r2SCAN meta-GGA run on CaPtSi2 in Cmcm finished: surface energy γ of the lowest-energy face in its most stable termination = 1.03 J/m²